First-principles data

formula; theory; result
NbP(101) (I4_1md)/GaSb(110) (F-43m) junction; r2SCAN+rVV10; "minimum distance across the interface d_min 2.39 Å; potential step due to the interface dipole 0.37 eV"
SrPd2(100) (Fd-3m)/SrTiO3(100) (Pm-3m) junction; r2SCAN+rVV10; "minimum distance across the interface d_min 2.30 Å; potential step due to the interface dipole -0.81 eV"
YSi2(11-20) (P6/mmm)/BaAgSb(10-10) (P6_3/mmc) junction; r2SCAN+rVV10; "minimum distance across the interface d_min 2.40 Å; potential step due to the interface dipole 0.04 eV"
TiC(100) (Fm-3m)/AlAs(110) (F-43m) junction; r2SCAN+rVV10; "minimum distance across the interface d_min 1.95 Å; potential step due to the interface dipole 0.282 eV"
Fm-3m BaO(100) on F-43m SiC(100); r2SCAN+rVV10; minimum distance across the interface d_min 2.82 Å
Au(100) (Fm-3m)/Bi2In4S9(100) (P2_1/m) junction; r2SCAN+rVV10; "minimum distance across the interface d_min 2.39 Å; potential step due to the interface dipole -0.45 eV"
P-3m1 Tm2O2S(0001) on P41212 SiO2(101); r2SCAN+rVV10; "minimum distance across the interface d_min 1.62 Å; potential step due to the interface dipole -2.52 eV"
R-3m Bi3Se4(0001) on R3m InGaZnO4(11-20); r2SCAN+rVV10; "minimum distance across the interface d_min 2.76 Å; potential step due to the interface dipole -0.541 eV"
ScAl3(100) (Pm-3m)/PbZrO3(001) (Pbam) junction; r2SCAN+rVV10; "minimum distance across the interface d_min 2.00 Å; potential step due to the interface dipole 1.30 eV"
Fm-3m YH2(110) on Im-3 CoSb3(110); r2SCAN+rVV10; minimum distance across the interface d_min 1.60 Å
Fm-3m ErSb(100) on F-43m YPtSb(100); r2SCAN+rVV10; "minimum distance across the interface d_min 2.74 Å; potential step due to the interface dipole 0.16 eV"
NbAs(001) (I4_1md)/BaTiO3(100) (P4mm) junction; r2SCAN+rVV10; minimum distance across the interface d_min 2.11 Å
Pm-3m YZn(110) on Pnma SrCO3(001), fit 4; r2SCAN+rVV10; "minimum distance across the interface d_min 2.37 Å; potential step due to the interface dipole 3.57 eV"
I4/mcm Ta5Si3(110) on R-3m RbLaSe2(10-11); r2SCAN+rVV10; "minimum distance across the interface d_min 2.63 Å; potential step due to the interface dipole 2.00 eV"